AgCu$_2$In (F-43m, #216) by MACE-MPA-0 (machine-learned potential) => conventional cell volume 256.2 Å³, number of atoms in the cell 16
cubic aluminum arsenide by GFN1-xTB (tight binding) => conventional cell volume (Z = 4) 173.7 Å³, volume per atom 21.71 Å³
GaAl$_4$P$_5$ (P2$_1$, #4) by r2SCAN => conventional cell volume 410.2 Å³, number of atoms in the cell 20
CdAg2GeSeS3 (Pc, no. 7) by r2SCAN => conventional cell volume 381.0 Å³, number of atoms in the cell 16, volume per atom 23.81 Å³
Ir$_7$Sn (Fm-3m, #225) by HSE03 => conventional cell volume (32 atoms) 469.9 Å³
lead dioxide (P-1, #2) by r2SCAN => conventional cell volume 786.9 Å³, number of formula units Z 17
sodium lanthanum sulfide (R-3m, #166) by r2SCAN => conventional cell volume (hexagonal axes, 12 atoms) 306.8 Å³
thallium monotelluride (I4/mcm, #140) by r²SCAN+rVV10 => conventional cell volume 526.1 Å³, number of formula units Z 8